Simulation summary

r2SCAN run on Li2MgIr intermetallic [P-43m, #215] finished: unit cell volume = 232.8 Å³, number of formula units Z = 4
SCAN run on strontium lead tin oxide Sr3PbSn2O9 [P-3m1, #164] finished: unit cell volume (15 atoms) = 209.8 Å³
PBEsol run on Ti3Si2O [C2/m, #12] finished: unit cell volume (Z = 4) = 323.8 Å³
PBEsol run on Na2TaNbO6 [P4/mmm] finished: unit-cell volume = 122.9 Å³, number of atoms in the cell = 10, volume per atom = 12.29 Å³
r2SCAN run on galena (PbS) [Fm-3m] finished: cell volume V = 213.2 Å³, number of atoms in the cell = 8
PBEsol run on GaAlBi2 intermetallic [R3m, #160] finished: conventional cell volume (hexagonal axes) = 382.7 Å³, number of formula units Z = 3, volume per atom = 31.89 Å³
rev-vdW-DF2 run on tungsten telluride WTe2 [R3m, #160] finished: volume of the unit cell (hexagonal axes, 9 atoms) = 231.1 Å³
r2SCAN run on barium cadmium aluminum oxide Ba2CdAl2O6 [C2/m, #12] finished: cell volume V = 345.7 Å³, number of formula units Z = 2
r²SCAN+D4 run on Ga2SeS [R3m] finished: conventional cell volume (hexagonal axes) = 277.4 Å³, number of formula units Z = 3, volume per atom = 23.12 Å³
MACE-MPA-0 (machine-learned potential) run on PbCd2SSe2 [P3m1] finished: unit cell volume (6 atoms) = 148.2 Å³
PET-MAD-S 1.6+D3(BJ) (machine-learned potential) run on ScTaCl8 [P2] finished: volume of the unit cell (Z = 1) = 261.1 Å³, volume per atom = 26.11 Å³
r2SCAN run on cobalt platinum nickel silicide CoPtNi2Si4 [Pm, #6] finished: cell volume = 100.7 Å³, number of formula units Z = 1
rev-vdW-DF2 run on scandium indium nitride ScInN2 [R-3m, #166] finished: cell volume (hexagonal axes) = 145.0 Å³, number of atoms in the cell = 12
LDA run on RbK2H2F [I4/mmm] finished: unit cell volume (Z = 2) = 238.9 Å³
r²SCAN+U+rVV10 run on Pb3TiO4 [Pm] finished: conventional cell volume = 416.4 Å³, number of atoms in the cell = 24
r2SCAN run on Mg4ZrN4 [P-1] finished: cell volume V (18 atoms) = 230.2 Å³
r²SCAN+rVV10 run on Nd2PmIn3Te6 [C2/m] finished: volume of the conventional unit cell (24 atoms) = 833.3 Å³
r2SCAN run on InCr(BO3)2 [R-3, #148] finished: unit cell volume (hexagonal axes) = 286.2 Å³, number of atoms in the cell = 30, volume per atom = 9.540 Å³
r2SCAN run on Mg10Ag12CdPb intermetallic [C2/m, #12] finished: cell volume (Z = 2) = 888.4 Å³, volume per atom = 18.51 Å³
r²SCAN+D3(BJ) run on C16H8F2N2Te2 [P21/c, #14] finished: cell volume V (60 atoms) = 735.1 Å³, volume per atom = 12.25 Å³
PBEsol run on Nd2CuGa3 [Imm2] finished: volume of the conventional unit cell (Z = 2) = 255.7 Å³
r²SCAN+rVV10 run on BaTl2Sb2 [P-6m2] finished: unit cell volume (5 atoms) = 185.7 Å³
LDA run on magnesium cadmium telluride MgCdTe2 [P3m1, #156] finished: cell volume V = 131.3 Å³, number of formula units Z = 1
PBE run on rhenium molybdenum oxide ReMoO6 [P21/m, #11] finished: volume of the unit cell = 221.5 Å³, number of atoms in the cell = 16, volume per atom = 13.84 Å³